Computed values

Calculations on Ta2WMn intermetallic (P4/mmm) with PBEsol yield a volume of 15.3 Å³/atom.
With r2SCAN, we obtain for Au3Zn2Al2 intermetallic (C2/m) a volume of 16.9 Å³/atom.
Calculations on C1 Co2 Si1 Yb2 (Immm) with r2SCAN yield a volume of 16.2 Å³/atom.
Calculations on Cu4WO5 (Pma2) with r2SCAN yield a volume of 13.0 Å³/atom.